Calculated properties

rhombohedral Ba6Tc5O18 [R-3m]
functional: PBEsol
elastic shear modulus: 70 GPa
Young's modulus E: 181 GPa